When 2H-NbSe2 is calculated with r²SCAN+rVV10, the bulk modulus B0 is 45 GPa. In experiments on it, the bulk modulus is 41 GPa.